## YCo2Si2 in #139, element: Y
r2SCAN+rVV10, harmonic results
band-edge frequency ratio f_upper/f_lower of the first phononic bandgap calculated with r2SCAN (1 if no gap exists): 1.35
r2SCAN zero-point vibrational energy: 50.0 meV per atom
vib. entropy (298 K, r2SCAN): 113.0 J/(mol K)
mean vibration frequency of yttrium atoms with the r²SCAN meta-GGA: 158 cm⁻¹
mean force constant of Y (r2SCAN): 140 N/m
1D u_rms(Y) at 0 K (r2SCAN): 0.0356 angstrom

## Zr5CoBi3 in #193
a learned potential, quasi-harmonic to first order, at constant pressure, on a structure that the potential relaxed and DFT didn't results
molar heat capacity Cp at 300 K using a machine-learning force field: 219.6 J/(mol K)

## Lu2H2TeSe in #156
r2SCAN, quasi-harmonic to first order, at constant pressure, with the electrons' part, if any results
r2SCAN isobaric heat capacity at 300 K: 109.8 J/(mol K)

## O3-NaCoO2 in R-3m
PET-OMAD-S (machine-learned potential) results
standard entropy at 298.15 K: 61.48 J/(mol K)